DFT results

With r²SCAN, we obtain for rhombohedral Ni₃Rh₃Ga in R-3, rhombohedral a states at the Fermi level of 0.96 per eV per atom. Calculations on hexagonal KHgAs in P6₃/mmc, hexagonal with r²SCAN+rVV10 yield a states at the Fermi level of 0.032 per eV per atom. Calculations on orthorhombic Hf₂Zr₃Rh in Cmmm, orthorhombic with r²SCAN yield a states at the Fermi level of 1.01 per eV per atom. Calculations on monoclinic Fe₇Ni₃ in C2/m, monoclinic with r²SCAN yield a states at the Fermi level of 0.68 per eV per atom. Calculations on hexagonal Sc₄AlSnN₂ in P-6m2, hexagonal with r²SCAN yield a states at the Fermi level of 0.43 per eV per atom. With r²SCAN, we obtain for Pu2Os3Si in R-3m a states at the Fermi level of 1.51 per eV per atom. Calculations on orthorhombic Ba₂SnTeSe₅ in Cmc2₁, orthorhombic with r²SCAN+rVV10 yield a states at the Fermi level of 0.12 per eV per atom. Calculations on tetragonal IrCuSn₄ in I4₁/amd, tetragonal with r²SCAN yield a states at the Fermi level of 0.29 per eV per atom.